DFT results

When NbMoGa6 (space group P4/mmm, tetragonal) (keeping the NbMoAl6 lattice) is calculated with PBEsol+DMFT, the Sommerfeld constant is 17.408 mJ/(mol K²).

When Nb0.7Ge0.3 metallic glass is calculated with DFT (r2SCAN) (remark: a learned potential made the glass), the D(E_F) is 0.61 per eV per atom and the bare electronic specific heat coefficient is 1.7 ×10⁻⁴ k_B/K per atom.

When hcp Nb is calculated with PBEsol+DMFT, the Sommerfeld constant is 3.788 mJ/(mol K²). Experimentally, Nb (Im-3m) has a Sommerfeld coefficient of 7.8 mJ/(mol K²) (normal state, critically selected value, low-temperature calorimetry).

When Mn3InC (space group Pm-3m, cubic) is calculated with DFT (r2SCAN), the lattice vibrational entropy at 50 K is 9.5 J/(mol K), the lattice vibrational entropy at 100 K is 39.5 J/(mol K), the lattice vibrational entropy at 200 K is 95.0 J/(mol K), the lattice vibrational entropy at 298 K is 135.5 J/(mol K), the lattice vibrational entropy at 600 K is 216.0 J/(mol K) and the lattice vibrational entropy at 1000 K is 278.0 J/(mol K).